Calculated properties

1. CuNi2(PO4)2 [P-1, No. 2]: r2SCAN+U total magnetization per formula unit 0.00 μB
2. VH4O2Cl2 [C2/m, No. 12]: PBEsol+SOC (remark: not the ground state) total magnetization per formula unit 3.00 μB
3. Ba3Pb5S8 [R-3m, No. 166]: r2SCAN+rVV10 total magnetization per formula unit 0.00 μB
4. Ca10V6O25 [P-6, No. 174]: DFT-r2SCAN total magnetization per formula unit 0.00 μB
5. CsInI2 [P21/c, No. 14]: r2SCAN+rVV10 total magnetization per formula unit 0.00 μB
6. rutile MoO2 [P42/mnm]: DFT-PBE total magnetization per formula unit 2.00 μB
7. CaIrO3 [Cmcm]: HSEsol (remark: in its own antiferromagnetic order) total magnetization per formula unit 0.00 μB
8. In2(CN2)3 [P63/mcm, No. 193]: DFT-r2SCAN total magnetization per formula unit 0.00 μB
9. LiSr2ReN4 [P21/m]: DFT-r2SCAN total magnetization per formula unit 0.00 μB
10. strontium thioaluminate (SrAl2S4) [I-4, No. 82]: DFT-r2SCAN total magnetization per formula unit 0.00 μB
11. MgPd2H [P6222, No. 180]: DFT-r2SCAN total magnetization per formula unit 0.00 μB
12. CsK4Br5 [P4/nmm, No. 129]: r2SCAN+rVV10 total magnetization per formula unit 0.00 μB
13. B2 zirconium cobalt: r2SCAN+D3 total magnetization per formula unit 0.99 μB
14. ZrNbI4 [Cm, No. 8]: PBE+D3 total magnetization per formula unit 0.00 μB
15. Pd7Co [I4/mmm]: DFT-PBEsol (remark: not the ground state) total magnetization per formula unit 0.00 μB
16. Mg4MnO5 [R-3m, No. 166]: PBE+U (remark: other calculations of this phase find no net moment) total magnetization per formula unit 5.0 μB